DFT results

With DFT (PBEsol), we obtain for CsRbThSnS₄ in #10 a unit cell volume (Z = 1) of 237.3 Å³ and a volume per atom of 29.67 Å³.

With SevenNet-0 (machine-learned potential), we obtain for C15 TiCo₂ in #227 a unit cell volume (24 atoms) of 294.2 Å³ and a volume per atom of 12.26 Å³.